First-principles data

Q: What does r²SCAN give for Ag1 Nb1 O8 P2 (C2/m, no. 12) (remark: elastically unstable)?
A: The second-order elastic constant C<sub>44</sub> is 3.0 GPa, the second-order elastic constant C<sub>55</sub> is 48.6 GPa, the second-order elastic constant C<sub>66</sub> is 26.8 GPa, the second-order elastic constant C<sub>15</sub> is 43.4 GPa, the second-order elastic constant C<sub>25</sub> is 26.0 GPa and the second-order elastic constant C<sub>35</sub> is 34.3 GPa.

Task: estimate the r²SCAN result for Te1 Zr3 (I-4, no. 82).
Answer: second-order elastic constant C<sub>16</sub> -3.1 GPa

Q: What does r²SCAN give for N1 Sc2 Zn1 Zr1 (P4/mmm, no. 123)?
A: The second-order elastic constant C<sub>11</sub> is 253 GPa, the second-order elastic constant C<sub>12</sub> is 55.1 GPa, the second-order elastic constant C<sub>13</sub> is 55.4 GPa, the second-order elastic constant C<sub>33</sub> is 302 GPa, the second-order elastic constant C<sub>44</sub> is 87.7 GPa and the second-order elastic constant C<sub>66</sub> is 93.5 GPa.

Q: What does r2SCAN+rVV10 give for KSnAsS5 (Pbam)?
A: The second-order elastic constant C<sub>44</sub> is 6.2 GPa, the second-order elastic constant C<sub>55</sub> is 2.5 GPa and the second-order elastic constant C<sub>66</sub> is 16.9 GPa.

Q: What does r²SCAN give for Ca3 Cu2 Sb4 Zn2 (P-3m1, no. 164)?
A: The second-order elastic constant C<sub>11</sub> is 127 GPa, the second-order elastic constant C<sub>12</sub> is 40.3 GPa, the second-order elastic constant C<sub>13</sub> is 25.3 GPa and the second-order elastic constant C<sub>33</sub> is 74.8 GPa.

Task: estimate the r²SCAN result for Cu6 Ni1 Rh1 (P4/mmm, no. 123).
Answer: second-order elastic constant C<sub>11</sub> 208 GPa, second-order elastic constant C<sub>12</sub> 174 GPa, second-order elastic constant C<sub>13</sub> 169 GPa, second-order elastic constant C<sub>33</sub> 210 GPa, second-order elastic constant C<sub>44</sub> 91.2 GPa and second-order elastic constant C<sub>66</sub> 93.1 GPa

Task: estimate the r²SCAN result for NbP2O7 (P21).
Answer: second-order elastic constant C<sub>11</sub> 150 GPa, second-order elastic constant C<sub>12</sub> 64.9 GPa, second-order elastic constant C<sub>13</sub> 49.9 GPa, second-order elastic constant C<sub>22</sub> 99.5 GPa, second-order elastic constant C<sub>23</sub> 70.9 GPa and second-order elastic constant C<sub>33</sub> 84.2 GPa

Q: What does r²SCAN give for Rh5 Ti6 W1 (Cmmm, no. 65)?
A: The second-order elastic constant C<sub>44</sub> is 72.8 GPa, the second-order elastic constant C<sub>55</sub> is 71.7 GPa and the second-order elastic constant C<sub>66</sub> is 56.4 GPa.

Q: What does r²SCAN give for Ce2 Ni7 P4 (Pmn2<sub>1</sub>, no. 31)?
A: The second-order elastic constant C<sub>44</sub> is 58.2 GPa, the second-order elastic constant C<sub>55</sub> is 77.9 GPa and the second-order elastic constant C<sub>66</sub> is 71.4 GPa.

Q: What does r²SCAN give for Ti3VAl2N2 (P3m1)?
A: The second-order elastic constant C<sub>11</sub> is 329 GPa, the second-order elastic constant C<sub>12</sub> is 65.6 GPa, the second-order elastic constant C<sub>13</sub> is 89.1 GPa, the second-order elastic constant C<sub>33</sub> is 322 GPa, the second-order elastic constant C<sub>44</sub> is 141 GPa and the second-order elastic constant C<sub>14</sub> is 1.9 GPa.

Task: estimate the r²SCAN result for ZrAg2 (I4/mmm) (remark: elastically unstable).
Answer: second-order elastic constant C<sub>11</sub> 129 GPa, second-order elastic constant C<sub>12</sub> 135 GPa, second-order elastic constant C<sub>13</sub> 94.9 GPa, second-order elastic constant C<sub>33</sub> 175 GPa, second-order elastic constant C<sub>44</sub> 58.2 GPa and second-order elastic constant C<sub>66</sub> 92.7 GPa

Task: estimate the r²SCAN result for Ag1 S4 Sr2 Y1 (P2/m, no. 10).
Answer: second-order elastic constant C<sub>46</sub> 5.6 GPa

Q: What does r²SCAN give for Al1 Ge3 Y3 (Cmcm, no. 63)?
A: The second-order elastic constant C<sub>11</sub> is 157 GPa, the second-order elastic constant C<sub>12</sub> is 47.3 GPa, the second-order elastic constant C<sub>13</sub> is 55.1 GPa, the second-order elastic constant C<sub>22</sub> is 171 GPa, the second-order elastic constant C<sub>23</sub> is 36.0 GPa and the second-order elastic constant C<sub>33</sub> is 156 GPa.

Q: What does r²SCAN give for Mg1 O9 P3 (Cc, no. 9)?
A: The second-order elastic constant C<sub>11</sub> is 89.7 GPa, the second-order elastic constant C<sub>12</sub> is 20.9 GPa, the second-order elastic constant C<sub>13</sub> is 13.8 GPa, the second-order elastic constant C<sub>22</sub> is 86.3 GPa, the second-order elastic constant C<sub>23</sub> is 29.2 GPa and the second-order elastic constant C<sub>33</sub> is 63.3 GPa.

Task: estimate the r²SCAN result for Al2 Ga1 (Pnma, no. 62).
Answer: second-order elastic constant C<sub>11</sub> 103 GPa, second-order elastic constant C<sub>12</sub> 71.2 GPa, second-order elastic constant C<sub>13</sub> 60.6 GPa, second-order elastic constant C<sub>22</sub> 116 GPa, second-order elastic constant C<sub>23</sub> 72.1 GPa and second-order elastic constant C<sub>33</sub> 101 GPa

Q: What does r²SCAN give for Au1 Ti1 Zn4 (P6/mmm, no. 191)?
A: The second-order elastic constant C<sub>11</sub> is 213 GPa, the second-order elastic constant C<sub>12</sub> is 89.1 GPa, the second-order elastic constant C<sub>13</sub> is 65.7 GPa, the second-order elastic constant C<sub>33</sub> is 196 GPa and the second-order elastic constant C<sub>44</sub> is 29.6 GPa.

Q: What does r2SCAN+rVV10 give for C<sub>6</sub>H<sub>7</sub>NO<sub>3</sub> (P2<sub>1</sub>/m, no. 11)?
A: The second-order elastic constant C<sub>44</sub> is 3.9 GPa, the second-order elastic constant C<sub>55</sub> is 14.8 GPa, the second-order elastic constant C<sub>66</sub> is 3.8 GPa, the second-order elastic constant C<sub>15</sub> is -3.3 GPa, the second-order elastic constant C<sub>25</sub> is 3.5 GPa and the second-order elastic constant C<sub>35</sub> is -14.6 GPa.

Task: estimate the r²SCAN result for Co1 Ge1 Zn1 (P4/nmm, no. 129).
Answer: second-order elastic constant C<sub>11</sub> 214 GPa, second-order elastic constant C<sub>12</sub> 77.6 GPa, second-order elastic constant C<sub>13</sub> 90.9 GPa, second-order elastic constant C<sub>33</sub> 263 GPa, second-order elastic constant C<sub>44</sub> 43.2 GPa and second-order elastic constant C<sub>66</sub> 85.9 GPa

Task: estimate the r2SCAN+rVV10 result for Na1 P15 (P-1, no. 2).
Answer: second-order elastic constant C<sub>45</sub> -2.8 GPa, second-order elastic constant C<sub>46</sub> -3.0 GPa and second-order elastic constant C<sub>56</sub> -3.4 GPa

Q: What does r²SCAN give for Bi1 Ni4 Sb12 (Im-3, no. 204)?
A: The second-order elastic constant C<sub>11</sub> is 149 GPa, the second-order elastic constant C<sub>12</sub> is 46.4 GPa and the second-order elastic constant C<sub>44</sub> is 27.7 GPa.

Task: estimate the r²SCAN result for Al3 Ga4 La2 (Cmce, no. 64).
Answer: second-order elastic constant C<sub>44</sub> 44.4 GPa, second-order elastic constant C<sub>55</sub> 48.2 GPa and second-order elastic constant C<sub>66</sub> 51.6 GPa

Q: What does r2SCAN+rVV10 and r2SCAN give for Ag3 Ga2 In1 Se6 (I-4, no. 82)?
A: The second-order elastic constant C<sub>16</sub> is 0.1 GPa.

Task: estimate the r²SCAN result for Ag1 Sr8 (I4/mmm, no. 139).
Answer: second-order elastic constant C<sub>11</sub> 14.3 GPa, second-order elastic constant C<sub>12</sub> 8.9 GPa, second-order elastic constant C<sub>13</sub> 10.5 GPa, second-order elastic constant C<sub>33</sub> 22.2 GPa, second-order elastic constant C<sub>44</sub> 11.7 GPa and second-order elastic constant C<sub>66</sub> 9.5 GPa

Task: estimate the r2SCAN+rVV10 result for Ca6Sb2AsP (P21/c).
Answer: second-order elastic constant C<sub>46</sub> -0.6 GPa